DFT results

La2SbTe in P4/mmm / DFT (PBEsol) / lowest zone-center optical phonon frequency (negative if imaginary): 54.94 cm⁻¹ / phonon-limited in-plane resistivity ρ<sub>ab</sub> at 300 K: 22.73 μΩ·cm / 300 K lattice-scattering resistivity along c: 21.39 μΩ·cm / dimensionless electron–phonon coupling λ<sub>el</sub>-ph: 0.224 / mean free path l<sub>e</sub> of conduction electrons at 300 K: 10.24 nm
hexagonal Nb<sub>3</sub>Mo<sub>3</sub>Ge<sub>2</sub>Si in P-62m / SevenNet-0 (machine-learned potential) / lowest zone-center optical phonon frequency (negative if imaginary): 61.55 cm⁻¹
monoclinic AlNbO<sub>4</sub>, [010] axis strained uniaxially by +3% / DFT (r2SCAN) / lowest zone-center optical phonon frequency (negative if imaginary): 106.8 cm⁻¹ / average ε<sub>∞</sub>: 3.914 / direction-averaged n(0): 1.978
orthorhombic ordered Cd<sub>0.2</sub>Hg<sub>0.8</sub>S<sub>0.2</sub>Se<sub>0.8</sub> in Imm2 / Stillinger-Weber (force field) / lowest zone-center optical phonon frequency (negative if imaginary): 38.12 cm⁻¹
tetragonal PdNiCuIn in I-4m2 / DFT (PBEsol) / lowest zone-center optical phonon frequency (negative if imaginary): 146.0 cm⁻¹ / phonon-limited in-plane resistivity ρ<sub>ab</sub> at 300 K: 5.468 μΩ·cm / 300 K lattice-scattering resistivity along c: 2.632 μΩ·cm / dimensionless electron–phonon coupling λ<sub>el</sub>-ph: 0.133 / mean free path l<sub>e</sub> of conduction electrons at 300 K: 26.74 nm
β-SrAl<sub>2</sub>O<sub>4</sub> in P6<sub>3</sub>22 / DFT (PBEsol) / lowest zone-center optical phonon frequency (negative if imaginary): -112.5 cm⁻¹ / average ε<sub>∞</sub>: 2.956 / direction-averaged n(0): 1.719 / Δn (n<sub>e</sub> − n<sub>o</sub>): 0.002; vs observed: SrAl2O4 (P21): refractive index 1.663 (at 589 nm, greatest principal value)
tetragonal MgSm2Y in P4mm / hybrid DFT (HSE06) / lowest zone-center optical phonon frequency (negative if imaginary): 51.54 cm⁻¹
cubic TaCo<sub>2</sub>Al in Fm-3m, (001) in-plane biaxial strain of -2.25%, no out-of-plane cell relaxation / EAM (force field) / lowest zone-center optical phonon frequency (negative if imaginary): 201.1 cm⁻¹